Calculated properties

Q: What does DFT (r2SCAN) give for PbGe4S2Se3 in R3m?
A: The cell volume V (hexagonal axes) is 711.6 Å³, the number of formula units Z is 3 and the volume per atom is 23.72 Å³.